First-principles data

- tetragonal Sc4HfCo5 (space group #123): DFT-r2SCAN (remark: metallic, and in good metals electrons carry most of the heat) bulk over shear modulus 1.58, longitudinal sound speed 5.41 km/s, transverse sound speed 3.17 km/s, mean sound speed 3.51 km/s, Debye temperature 419 K, minimum lattice thermal conductivity 1.0 W/(m K)
- orthorhombic Zr3NiPt2Ga2Al (space group #38): DFT-r2SCAN (remark: metallic, and in good metals electrons carry most of the heat) bulk over shear modulus 2.07, longitudinal sound speed 5.26 km/s, transverse sound speed 2.85 km/s, mean sound speed 3.18 km/s, Debye temperature 369 K, minimum lattice thermal conductivity 0.92 W/(m K)